Simulation summary

monoclinic intermetallic Sr$_{2}$ZnSn$_{2}$ [C2/m]
functional: r2SCAN meta-GGA
interband part of Im ε(ω) at a photon energy of 3 eV: 15
interband part of Im ε(ω) at a photon energy of 5 eV: 4.8

In2Bi [Fmmm]
functional: r2SCAN+rVV10
interband part of Im ε(ω) at a photon energy of 0.5 eV: 47
interband part of Im ε(ω) at a photon energy of 0.75 eV: 41
interband part of Im ε(ω) at a photon energy of 1 eV: 41
interband part of Im ε(ω) at a photon energy of 1.25 eV: 71
interband part of Im ε(ω) at a photon energy of 1.5 eV: 57
interband part of Im ε(ω) at a photon energy of 2 eV: 36

monoclinic intermetallic Mg$_{3}$In$_{8}$ [C2/m]
functional: r2SCAN meta-GGA
interband part of Im ε(ω) at a photon energy of 0.5 eV: 166
interband part of Im ε(ω) at a photon energy of 0.75 eV: 114
interband part of Im ε(ω) at a photon energy of 1 eV: 94
interband part of Im ε(ω) at a photon energy of 1.25 eV: 62
interband part of Im ε(ω) at a photon energy of 1.5 eV: 35
interband part of Im ε(ω) at a photon energy of 2 eV: 15

cubic intermetallic TiCoCuZn [F-43m]
functional: r2SCAN meta-GGA
interband part of Im ε(ω) at a photon energy of 0.5 eV: 67
interband part of Im ε(ω) at a photon energy of 0.75 eV: 42
interband part of Im ε(ω) at a photon energy of 1 eV: 28
interband part of Im ε(ω) at a photon energy of 1.25 eV: 22
interband part of Im ε(ω) at a photon energy of 1.5 eV: 18
interband part of Im ε(ω) at a photon energy of 2 eV: 20

tetragonal intermetallic Mg$_{3}$Zr [P4/nmm]
functional: r2SCAN meta-GGA
interband part of Im ε(ω) at a photon energy of 3 eV: 6.5
interband part of Im ε(ω) at a photon energy of 5 eV: 2.2

hexagonal tantalum rhenium silicide TaReSi [P-62m]
functional: r2SCAN meta-GGA
interband part of Im ε(ω) at a photon energy of 0.5 eV: 60
interband part of Im ε(ω) at a photon energy of 0.75 eV: 40
interband part of Im ε(ω) at a photon energy of 1 eV: 35
interband part of Im ε(ω) at a photon energy of 1.25 eV: 21
interband part of Im ε(ω) at a photon energy of 1.5 eV: 15
interband part of Im ε(ω) at a photon energy of 2 eV: 20

ScAg4 [I4/m]
functional: r2SCAN meta-GGA
interband part of Im ε(ω) at a photon energy of 0.5 eV: 13
interband part of Im ε(ω) at a photon energy of 0.75 eV: 10
interband part of Im ε(ω) at a photon energy of 1 eV: 15
interband part of Im ε(ω) at a photon energy of 1.25 eV: 40
interband part of Im ε(ω) at a photon energy of 1.5 eV: 38
interband part of Im ε(ω) at a photon energy of 2 eV: 19

monoclinic cobalt platinum sulfide CoPtS$_{4}$ [P2/m]
functional: r2SCAN+rVV10
interband part of Im ε(ω) at a photon energy of 3 eV: 16
interband part of Im ε(ω) at a photon energy of 5 eV: 6.1

tetragonal intermetallic CaHf$_{4}$Ir$_{5}$ [P4/mmm]
functional: r2SCAN meta-GGA
interband part of Im ε(ω) at a photon energy of 0.5 eV: 78
interband part of Im ε(ω) at a photon energy of 0.75 eV: 65
interband part of Im ε(ω) at a photon energy of 1 eV: 36
interband part of Im ε(ω) at a photon energy of 1.25 eV: 21
interband part of Im ε(ω) at a photon energy of 1.5 eV: 14
interband part of Im ε(ω) at a photon energy of 2 eV: 10

cubic intermetallic MgNiRhAl [F-43m]
functional: r2SCAN meta-GGA
interband part of Im ε(ω) at a photon energy of 0.5 eV: 46
interband part of Im ε(ω) at a photon energy of 0.75 eV: 26
interband part of Im ε(ω) at a photon energy of 1 eV: 22
interband part of Im ε(ω) at a photon energy of 1.25 eV: 20
interband part of Im ε(ω) at a photon energy of 1.5 eV: 18
interband part of Im ε(ω) at a photon energy of 2 eV: 14

tetragonal intermetallic MoRh$_{4}$Zn$_{3}$ [P4/mmm]
functional: r2SCAN meta-GGA
interband part of Im ε(ω) at a photon energy of 3 eV: 23
interband part of Im ε(ω) at a photon energy of 5 eV: 7.6

rhombohedral intermetallic Fe$_{6}$Co [R-3]
functional: r2SCAN meta-GGA
interband part of Im ε(ω) at a photon energy of 0.5 eV: 27
interband part of Im ε(ω) at a photon energy of 0.75 eV: 20
interband part of Im ε(ω) at a photon energy of 1 eV: 20
interband part of Im ε(ω) at a photon energy of 1.25 eV: 21
interband part of Im ε(ω) at a photon energy of 1.5 eV: 21
interband part of Im ε(ω) at a photon energy of 2 eV: 18